Simulation summary

Formula	Symmetry	Theory	Result
tetragonal LiBa2C3F	P4/mbm	r2SCAN	cell volume (Z = 2) 241.6 Å³
monoclinic C4H9PO4Se	Pc	r2SCAN+rVV10	unit cell volume (38 atoms) 416.4 Å³
orthorhombic lanthanum rhodium silicide LaRh3Si2	Imma	r2SCAN	unit cell volume (Z = 4) 394.1 Å³; volume per atom 16.42 Å³
TlCu2OsCl8	P-1	r2SCAN+U+rVV10	volume of the unit cell (12 atoms) 290.0 Å³
triclinic CsCuICl6	P1	r2SCAN+rVV10	unit cell volume 271.5 Å³; number of atoms in the cell 9
hexagonal Y-Ni-Al compound YNiAl	P-62m	PBE	cell volume (Z = 3) 164.4 Å³
cubic perovskite KNiF3	-	r2SCAN+rVV10	volume of the unit cell 62.90 Å³; number of formula units Z 1
bcc Ag	-	PBE	volume of the conventional unit cell 36.07 Å³; number of atoms in the cell 2; volume per atom 18.04 Å³